Computed values

[r²SCAN] CeRh intermetallic [Cmcm]: volume of the conventional unit cell (8 atoms) = 172.9 Å³
[rVV10] C14H12F4Br2N2 [P21/c] (remark: doubtful: two programs disagree under rVV10): cell volume V (Z = 2) = 739.1 Å³
[GGA-PBEsol] hafnium titanium zirconium oxide (HfTiZr2O8) [C222]: cell volume = 321.4 Å³, number of formula units Z = 2, volume per atom = 13.39 Å³
[r²SCAN] yttrium tantalum oxide (Y5Ta2O12) [C2/m]: volume of the unit cell (Z = 2) = 509.4 Å³
[GGA-PBEsol] Ga4P3As [I-42m]: unit cell volume (16 atoms) = 331.0 Å³
[GGA-PBE] tungsten phosphide (WP) [P-6m2]: unit cell volume = 29.19 Å³, number of formula units Z = 1
[r²SCAN+rVV10] Bi2TeSe6 [P-1]: unit-cell volume = 1589 Å³, number of atoms in the cell = 54
[GGA-PBEsol] Sc6SiGeC2 [Fm-3m]: cell volume V = 675.9 Å³, number of formula units Z = 4, volume per atom = 16.90 Å³
[HSEsol] barium nickel germanide (BaNiGe2) [P2_1/m]: unit cell volume (Z = 2) = 166.6 Å³
[r²SCAN+D3(BJ)] In6Te2Se3S [Cm]: unit cell volume (Z = 2) = 758.8 Å³, volume per atom = 31.62 Å³
[GGA-PBEsol] beryllium mercury lead selenide (BeHgPbSe4) [C2]: volume of the conventional unit cell = 364.7 Å³, number of atoms in the cell = 14
[GGA-PBEsol] SiC [P63/mmc]: unit cell volume = 33.42 Å³, number of formula units Z = 2
[GFN1-xTB (tight binding)] TaSi5C6 [P3m1]: conventional cell volume (12 atoms) = 140.6 Å³
[GGA-PBEsol] Pb6S3Se2Te [P3m1]: cell volume = 411.6 Å³, number of formula units Z = 1
[GGA-PBEsol] 2H-CuAlO2 [P6_3/mmc]: unit cell volume = 79.42 Å³, number of formula units Z = 2
[r²SCAN+D3(BJ)] zirconium tin selenide (Zr4SnSe10) [C2/m]: cell volume V = 774.7 Å³, number of formula units Z = 2